First-principles data

compound & symmetry & method & remark & result \\
\hline
FeMnAs & No. 36 & r2SCAN & - & mass density 6.97 g/cm³; E_compound − E_competing phases 201 meV/atom; crystal binding energy relative to isolated atoms 3.68 eV atom⁻¹; electronic density of states at the Fermi level N(EF) 0.60 per eV per atom \\
Cs₃RbPb₅PoC₄O₁₂F₄ & No. 160 & r2SCAN & - & mass density 5.87 g/cm³; E_compound − E_competing phases 18 meV/atom; crystal binding energy relative to isolated atoms 4.69 eV atom⁻¹ \\
SnO₂–In₂O₃–Ga₂O₃ glass (77.3 mol% SnO₂, 14.7 mol% In₂O₃, 8 mol% Ga₂O₃) & - & r2SCAN+rVV10 & a learned potential made the glass & ρ 6.45 g/cm³ \\
MoReP₂ & No. 194 & r2SCAN & - & mass density 10.03 g/cm³; average nearest-neighbour interatomic distance 2.436 angstrom; a-axis lattice constant 3.258 angstrom; cell parameter along the c axis 12.40 angstrom; average distance from the Re site to its 6 nearest neighbors 2.436 angstrom \\
Sr2MgIr2 & C2/c & r2SCAN & - & mass density 7.98 g/cm³ \\
(Bi₂O₃)₀.₄₉₂(Al₂O₃)₀.₁₂₁(TiO₂)₀.₂₁(GeO₂)₀.₁₇₇ glass & - & r2SCAN+rVV10 & a learned potential made the glass & ρ 7.158 g/cm³; elastic modulus 62.891 GPa; average coordination number of the cations 5.126; bond length (mean) 2.149 angstrom; formation energy -1.951 eV atom⁻¹ \\
(SiO₂)₀.₇₈(Al₂O₃)₀.₂₂ glass & - & r2SCAN+rVV10 & a learned potential made the glass & ρ 2.39 g/cm³ \\
amorphous La46Hf40Sc14 oxide & - & r2SCAN+rVV10 & a learned potential made the glass & ρ 7.20 g/cm³ \\
V₂Ta₅ & No. 166 & r2SCAN & - & mass density 14.28 g/cm³; average nearest-neighbour interatomic distance 2.718 angstrom; a-axis lattice constant 4.560 angstrom; cell parameter along the c axis 19.50 angstrom; average distance from the V site to its 8 nearest neighbors 2.762 angstrom \\
OsMo₄Ta₃Hf₄ & No. 12 & r2SCAN & - & mass density 13.76 g/cm³; E_compound − E_competing phases 2 meV/atom; crystal binding energy relative to isolated atoms 6.91 eV atom⁻¹; electronic density of states at the Fermi level N(EF) 0.52 per eV per atom \\
In₈Zn₄Se₁₅S & No. 160 & r2SCAN & - & mass density 5.76 g/cm³; E_compound − E_competing phases 42 meV/atom; crystal binding energy relative to isolated atoms 3.07 eV atom⁻¹ \\
Ge₃₇Te₃₄Se₂₉ glass (at.%) & - & r2SCAN+rVV10 & a learned potential made the glass & ρ 4.880 g/cm³; elastic modulus 20.368 GPa; average number of nearest neighbors per atom 2.733; bond length (mean) 2.533 angstrom; formation energy -0.061 eV atom⁻¹ \\